First-principles data

r²SCAN gives BaLa2BeO5 (P21/c) an elastic constant (C46) of 3.6 GPa.